DFT results

cubic Li₂Te in #216 / HSE / net magnetization: 0.00 μB/atom
NaLi3Ta4O12 in Im-3 / r2SCAN+rVV10 / volume: 10.7 Å³/atom
Cu3Mn in Pmmm, +3% biaxial strain in the (001) plane / GGA-PBEsol / volume: 12.3 Å³/atom
rhombohedral Ni₅Si₂Te₈ in #166 / r²SCAN / calculated density: 7.07 g/cc / ΔE vs. competing phases: 26 meV/atom / cohesive energy per atom: 3.62 eV/atom / DOS at the Fermi level: 0.51 per eV per atom
tetragonal LaIrSi₃ in #107 / GGA-PBE / density of states within about 0.2 eV of the Fermi energy: 0.331 states/eV per atom
orthorhombic Ga₂Se₃ / GGA-PBE / calculated direct band gap: 0.62 eV; vs experiment: Ga2Se3 (α, sphalerite, F-43m): smallest direct gap 2.1 eV
tetragonal CoPtNiAl₃ in #99 / GGA-PBEsol / resistivity–mean free path product in the basal plane: 11.88 10⁻¹⁶ Ω m² / out-of-plane (c-axis) ρλ product: 12.64 10⁻¹⁶ Ω m² / ν (Hill average): 0.326 / polycrystalline P-wave velocity: 5.758 km s⁻¹ / polycrystalline transverse sound velocity: 2.928 km s⁻¹ / θ_D from elastic constants: 421.8 K
tetragonal Pb₂OF₂ in #137 / r²SCAN / calculated density: 8.08 g/cc / ΔE vs. competing phases: -12 meV/atom / cohesive energy per atom: 4.09 eV/atom; vs experiment: density 8.16 g/cm³ (single crystal, measured density)
NaCN2H in Pbcm / r²SCAN / calculated density: 1.84 g/cc / ΔE vs. competing phases: 41 meV/atom / cohesive energy per atom: 4.47 eV/atom
tetragonal KAgTe in #129 / an optimally tuned hybrid (PBE-based) / tuned short-range Fock exchange fraction α: 34.7 % / WF spread Ω for the orbital used to tune the hybrid: 2.99 Å²
monoclinic BaFeAlO₄ in #5 / r2SCAN+U / calculated density: 4.30 g/cc
Ti2CuAl in P3m1 / EAM (force field) / frequency of the lowest Γ-point optical mode (negative values denote imaginary frequencies): 72.39 cm^-1
cubic Ta₃I₄Cl₃ in #205 / HSE / calculated band gap: 1.72 eV
cubic K₂LiLuF₆ in #225 / HSE / calculated band gap: 9.01 eV
Cs4Na2Tl2Pb7 in C2 / r²SCAN / calculated density: 5.71 g/cc / cohesive energy per atom: 2.21 eV/atom
monoclinic Sr₂SiS₄ in #4 / GGA-PBE / net magnetization: 0.00 μB/atom
SrNi2Ge in P63/mmc / r²SCAN / lowest principal resistivity ρ_min at room temperature (phonon scattering only): 7.85 uOhm cm / electrical resistivity anisotropy ratio (max/min): 15.83 / ρ_ph(77 K) from Ziman's formula with r2SCAN: 1.96 uOhm cm / temperature coefficient of resistivity (TCR) due to electron-phonon scattering at room temperature, calculated with r2SCAN: 0.36 % per K / Drude momentum relaxation time at room temperature calculated with r²SCAN: 14.8 fs / intraband plasma energy at the r2SCAN level: 5.39 eV
orthorhombic GaSnO(BO₃) in #31 / r2SCAN+rVV10 / net magnetization: 0.00 μB/atom
orthorhombic ThSnN₃ in #55 / r²SCAN / calculated density: 8.68 g/cc / cohesive energy per atom: 5.32 eV/atom / DOS at the Fermi level: 0.159 per eV per atom
trigonal InGaTeO₆ in #149 / HSE / formation energy per atom: -1.45 eV/atom
tetragonal Sc₂NiIr₄PtB₂ in #127, without spin polarization / r²SCAN / calculated band gap: 0.00 eV
monoclinic K₅I₄ in #12 / r2SCAN+rVV10 / calculated density: 2.72 g/cc / ΔE vs. competing phases: 57 meV/atom / cohesive energy per atom: 2.61 eV/atom / DOS at the Fermi level: 0.13 per eV per atom
trigonal V₂WCN₂ in #156 / r²SCAN / B_0: 358 GPa
Ru2GeSi in P4/mmm / r²SCAN / density of states within about 0.2 eV of the Fermi energy: 0.143 states/eV per atom